r2SCAN gives MgZn2Te3 (Cc, no. 9) a unit cell volume (Z = 4) of 726.2 Å³.